DFT results

## non-crystalline Zr-Si-O-N (cation ratio Zr:Si = 54:46, N/(N+O) = 0.13)
DFT (r2SCAN) results
remark: a learned potential made the glass
ε(0): 13.776

## Ca1 Co1 O7 P2 (P-1, No. 2)
r2SCAN+U results
electron effective mass m<sub>n</sub>* (density of states): 29 m_e
CB effective density of states at 300 K: 3.9e+21 per cm³
separation between the lowest conduction band and the next one of the same spin: 0.03 eV
effective mass of a hole (m*<sub>h</sub>): 12 m_e
hole DOS mass m<sub>dh</sub>: 8.3 m_e
300 K effective density of valence-band states N<sub>V</sub>: 6e+20 per cm³